DFT (r2SCAN) predicts that B2 UAs has a spectral reflectance R(λ) at 450 nm of 46 %, a spectral reflectance R(λ) at 550 nm of 47 %, a spectral reflectance R(λ) at 633 nm of 53 % and a spectral reflectance R(λ) at 650 nm of 53 %.
DFT (r2SCAN) predicts that iron aluminum boride (FeAl2B2) (P4/mbm) has a spectral reflectance R(λ) at 450 nm of 45 %, a spectral reflectance R(λ) at 550 nm of 40 %, a spectral reflectance R(λ) at 633 nm of 44 % and a spectral reflectance R(λ) at 650 nm of 45 %.
DFT (r2SCAN) predicts that Mg3Pd2AuGa3 (P-62m) has a spectral reflectance R(λ) at 450 nm of 52 %, a spectral reflectance R(λ) at 550 nm of 72 %, a spectral reflectance R(λ) at 633 nm of 78 % and a spectral reflectance R(λ) at 650 nm of 78 %.
DFT (r2SCAN) predicts that Ca4AuInPb2 (R-3m) has a spectral reflectance R(λ) at 450 nm of 53 %, a spectral reflectance R(λ) at 550 nm of 66 %, a spectral reflectance R(λ) at 633 nm of 74 % and a spectral reflectance R(λ) at 650 nm of 75 %.
DFT (r2SCAN) gives Cu3Ag (C2/c) a spectral reflectance R(λ) at 450 nm of 56 %, a spectral reflectance R(λ) at 550 nm of 67 %, a spectral reflectance R(λ) at 633 nm of 76 % and a spectral reflectance R(λ) at 650 nm of 79 %.
DFT (r2SCAN) predicts that La4CS3 (P2/c) has a spectral reflectance R(λ) at 450 nm of 18 %, a spectral reflectance R(λ) at 550 nm of 18 %, a spectral reflectance R(λ) at 633 nm of 18 % and a spectral reflectance R(λ) at 650 nm of 18 %.
DFT (r2SCAN) gives SrRuZn3 intermetallic (Pm-3m) a spectral reflectance R(λ) at 450 nm of 44 %, a spectral reflectance R(λ) at 550 nm of 29 %, a spectral reflectance R(λ) at 633 nm of 20 % and a spectral reflectance R(λ) at 650 nm of 21 %.
DFT (r2SCAN) predicts that Ti3Al intermetallic (I4/mmm) has a spectral reflectance R(λ) at 450 nm of 55 %, a spectral reflectance R(λ) at 550 nm of 57 %, a spectral reflectance R(λ) at 633 nm of 58 % and a spectral reflectance R(λ) at 650 nm of 58 %.
DFT (r2SCAN) gives Ta4Ir (I4/m) a spectral reflectance R(λ) at 450 nm of 58 %, a spectral reflectance R(λ) at 550 nm of 61 %, a spectral reflectance R(λ) at 633 nm of 62 % and a spectral reflectance R(λ) at 650 nm of 62 %.
DFT (r2SCAN) predicts that ScZr2Al intermetallic (P4/mmm) has a spectral reflectance R(λ) at 450 nm of 56 %, a spectral reflectance R(λ) at 550 nm of 59 %, a spectral reflectance R(λ) at 633 nm of 64 % and a spectral reflectance R(λ) at 650 nm of 64 %.
DFT (r2SCAN) gives TaNb4Ga3 intermetallic (I4/mcm) a spectral reflectance R(λ) at 450 nm of 54 %, a spectral reflectance R(λ) at 550 nm of 53 %, a spectral reflectance R(λ) at 633 nm of 53 % and a spectral reflectance R(λ) at 650 nm of 53 %.
DFT (r2SCAN) predicts that Pu3Al intermetallic (Pm-3m) has a spectral reflectance R(λ) at 450 nm of 60 %, a spectral reflectance R(λ) at 550 nm of 58 %, a spectral reflectance R(λ) at 633 nm of 62 % and a spectral reflectance R(λ) at 650 nm of 63 %.
DFT (r2SCAN) gives Ca3Ga2Sn4 intermetallic (C2/m) a spectral reflectance R(λ) at 450 nm of 54 %, a spectral reflectance R(λ) at 550 nm of 52 %, a spectral reflectance R(λ) at 633 nm of 48 % and a spectral reflectance R(λ) at 650 nm of 48 %.
DFT (r2SCAN) gives Sc5Mg2Ni2Pd (P4/mbm) a spectral reflectance R(λ) at 450 nm of 52 %, a spectral reflectance R(λ) at 550 nm of 50 %, a spectral reflectance R(λ) at 633 nm of 57 % and a spectral reflectance R(λ) at 650 nm of 59 %.
DFT (r2SCAN) gives CaHfTaIr2 intermetallic (I-4m2) a spectral reflectance R(λ) at 450 nm of 36 %, a spectral reflectance R(λ) at 550 nm of 41 %, a spectral reflectance R(λ) at 633 nm of 46 % and a spectral reflectance R(λ) at 650 nm of 46 %.
DFT (r2SCAN) gives NbPd2Au intermetallic (Pmmn) a spectral reflectance R(λ) at 450 nm of 54 %, a spectral reflectance R(λ) at 550 nm of 57 %, a spectral reflectance R(λ) at 633 nm of 57 % and a spectral reflectance R(λ) at 650 nm of 57 %.
DFT (r2SCAN) predicts that CrPt2Cu intermetallic (P4/mmm) has a spectral reflectance R(λ) at 450 nm of 61 %, a spectral reflectance R(λ) at 550 nm of 63 %, a spectral reflectance R(λ) at 633 nm of 64 % and a spectral reflectance R(λ) at 650 nm of 65 %.
DFT (r2SCAN) predicts that cerium platinum phosphide (CePt4P2) (Pnma) has a spectral reflectance R(λ) at 450 nm of 43 %, a spectral reflectance R(λ) at 550 nm of 48 %, a spectral reflectance R(λ) at 633 nm of 50 % and a spectral reflectance R(λ) at 650 nm of 51 %.
DFT (r2SCAN) predicts that Ni9Zn2Al intermetallic (P4/mmm) has a spectral reflectance R(λ) at 450 nm of 62 %, a spectral reflectance R(λ) at 550 nm of 67 %, a spectral reflectance R(λ) at 633 nm of 67 % and a spectral reflectance R(λ) at 650 nm of 67 %.
DFT (r2SCAN) gives LaSc4Cu5 intermetallic (P4/mmm) a spectral reflectance R(λ) at 450 nm of 39 %, a spectral reflectance R(λ) at 550 nm of 40 %, a spectral reflectance R(λ) at 633 nm of 52 % and a spectral reflectance R(λ) at 650 nm of 54 %.
DFT (r2SCAN) predicts that CrCoAs (P-62m) has a spectral reflectance R(λ) at 450 nm of 51 %, a spectral reflectance R(λ) at 550 nm of 49 %, a spectral reflectance R(λ) at 633 nm of 49 % and a spectral reflectance R(λ) at 650 nm of 48 %.
DFT (r2SCAN) predicts that Sc3PdAl12 intermetallic (P4/mmm) has a spectral reflectance R(λ) at 450 nm of 61 %, a spectral reflectance R(λ) at 550 nm of 63 %, a spectral reflectance R(λ) at 633 nm of 64 % and a spectral reflectance R(λ) at 650 nm of 64 %.
DFT (r2SCAN) predicts that Rh7Ir5 (Cmmm) has a spectral reflectance R(λ) at 450 nm of 78 %, a spectral reflectance R(λ) at 550 nm of 80 %, a spectral reflectance R(λ) at 633 nm of 80 % and a spectral reflectance R(λ) at 650 nm of 80 %.
DFT (r2SCAN) predicts that ScPdIn2 intermetallic (Cmcm) has a spectral reflectance R(λ) at 450 nm of 48 %, a spectral reflectance R(λ) at 550 nm of 51 %, a spectral reflectance R(λ) at 633 nm of 51 % and a spectral reflectance R(λ) at 650 nm of 53 %.